Calculated properties

Au4CuZnGa2 (#123) was studied in rMS-RPBEl, where its heat of formation equals -0.17 eV per atom.
Within PET-OMat-S (machine-learned potential), GdCoPbSi2 (#39) is found to have a heat of formation of -0.34 eV per atom.
Within r2SCAN+rVV10, As2O3 (arsenic(III) oxide) (#4) is found to have a heat of formation of -1.29 eV per atom. Measurements on As2O3 (phase not stated) find a formation enthalpy of -1.361 eV/atom.
Within r2SCAN+D3(BJ)-ATM, BaCu2TiTe3Se (#1) is found to have a heat of formation of -0.87 eV per atom.
Ti6GeN (#166) was studied in r²SCAN, where its heat of formation equals -0.71 eV per atom.
BiI2Br (#12) was studied in r2SCAN+rVV10, where its heat of formation equals -0.61 eV per atom.
CaCd7Be8O16 (#82) was studied in r2SCANh, where its heat of formation equals -2.12 eV per atom.
Mg2OS (#59) was studied in r2SCAN+rVV10, where its heat of formation equals -2.35 eV per atom.
Rh4Zn3As (P4/mmm) was studied in r²SCAN, where its heat of formation equals -0.48 eV per atom.
Within r2SCAN+U+rVV10, RbTiCl4 (#15) is found to have a heat of formation of -2.01 eV per atom.
C16H15NO8 (#2) was studied in r2SCAN+rVV10, where its heat of formation equals -0.45 eV per atom.
ScTiAu2 (#123) was studied in HSE06 (remark: doubtful: it includes the strain energy of another functional's geometry), where its heat of formation equals -0.62 eV per atom.
Cu2S (P21) was studied in r²SCAN, where its heat of formation equals -0.19 eV per atom. Experimentally, Cu2S (orthorhombic) has a formation enthalpy of -79.5 kJ/mol (298 K).
MgZnSe2 (#8) was studied in PET-OMat-S (machine-learned potential), where its heat of formation equals -0.97 eV per atom.
La4RhCu3 (Pmm2) was studied in r²SCAN, where its heat of formation equals -0.32 eV per atom.
Ti2ON2 (#1) was studied in r²SCAN, where its heat of formation equals -2.13 eV per atom.
Within LDA, HfNiSi2 (#31) (remark: doubtful: it includes the strain energy of another functional's geometry) is found to have a heat of formation of -0.65 eV per atom.
Ni6GaTe2 (I-4m2) was studied in r²SCAN, where its heat of formation equals -0.14 eV per atom.
Within r²SCAN, K2NbO3F (#107) is found to have a heat of formation of -2.82 eV per atom.
ScMnFe4 (#216) was studied in r2SCAN+rVV10, where its heat of formation equals -0.02 eV per atom.
Within r²SCAN, YPtAl (#62) is found to have a heat of formation of -1.24 eV per atom.
Within r²SCAN, Ca4Ir7As6 (#229) is found to have a heat of formation of -0.75 eV per atom.
LaZrGe3 (#194) was studied in r²SCAN, where its heat of formation equals -0.81 eV per atom.
LaAu3In (#63) was studied in r²SCAN, where its heat of formation equals -0.65 eV per atom.